Computed values

Hf3CuZn3 in Imm2 by DFT (r2SCAN) -> net spin moment (with spin-orbit coupling) 0.48 μB per formula unit